DFT results

r2SCAN run on Cu2MgY (Fm-3m) finished: crystallographic density Dx = 5.509 g/cm³, mean nearest-neighbour distance = 2.865 Å, a-axis lattice constant = 6.617 Å, avg. NN distance at the Y site (8 neighbors) = 2.865 Å
r2SCAN run on InGa5N6 (Pmc21) finished: crystallographic density Dx = 6.32 g/cm³, decomposition energy ΔEd (compound minus competing phases) = 18 meV atom⁻¹, atomization energy per atom = 4.32 eV/atom
r²SCAN+rVV10 run on BaPbO3 (Pnma) finished: crystallographic density Dx = 7.58 g/cm³, decomposition energy ΔEd (compound minus competing phases) = 119 meV atom⁻¹, atomization energy per atom = 4.65 eV/atom; vs experimental value: BaPbO3 (perovskite type): density 8.352 g/cm³ (X-ray cell volume)
r²SCAN+rVV10 run on Ge2Se5Si3 (P2_1) finished: crystallographic density Dx = 3.97 g/cm³, decomposition energy ΔEd (compound minus competing phases) = 59 meV atom⁻¹, atomization energy per atom = 3.93 eV/atom